1. sodium iridium fluoride (NaIrF$_{6}$) (space group R$\bar{3}$): PBEsol+SOC (remark: other calculations of this phase find no net moment) total spin moment per formula unit 1.18 μB
2. K3OsNb2O9 (space group Cmcm): r2SCAN total spin moment per formula unit 0.00 μB
3. chromium cobalt germanide (CrCo$_{2}$Ge) (space group Cmmm): r2SCAN (remark: another spin order may be lower) total spin moment per formula unit 4.00 μB
4. magnesium copper silicide (Mg$_{2}$Cu$_{3}$Si) (space group P6$_{3}$/mmc): r2SCAN total spin moment per formula unit 0.00 μB
5. Mn24BrF47 (space group P1): r²SCAN+U total spin moment per formula unit 0.00 μB
6. BaFe2ZrO6 (space group P4/mmm): PBEsol (remark: another spin order may be lower) total spin moment per formula unit 4.97 μB
7. intermetallic LaAgAu$_{2}$In$_{4}$ (space group P4/mmm): r2SCAN total spin moment per formula unit 0.00 μB
8. alpha-lead fluoride (space group Pnma): r²SCAN+rVV10 total spin moment per formula unit 0.00 μB
9. intermetallic Sc$_{2}$Ni$_{17}$ (space group R$\bar{3}$m): r2SCAN total spin moment per formula unit 8.79 μB
10. DySe2 (space group P4/nmm): r2SCAN (remark: 4f moments left out) total spin moment per formula unit 0.00 μB
11. SbAsSe3 (space group P21/c): r²SCAN+D4 total spin moment per formula unit 0.00 μB
12. intermetallic Ta$_{18}$Ru$_{7}$ (space group I4/mmm): r2SCAN total spin moment per formula unit 0.00 μB
13. iron rhodium boride (Fe$_{2}$Rh$_{6}$B) (space group Fm$\bar{3}$m): PBEsol total spin moment per formula unit 8.39 μB
14. CdAlSbS (space group P3m1): r2SCAN total spin moment per formula unit 0.00 μB
15. niobium selenide (NbSe$_{4}$) (space group P4/mcc): r2SCAN total spin moment per formula unit 0.00 μB
16. barium titanium vanadium sulfide (Ba$_{2}$TiVS$_{6}$) (space group P$\bar{3}$m1): r2SCAN (remark: the magnetic order is undecided) total spin moment per formula unit 0.00 μB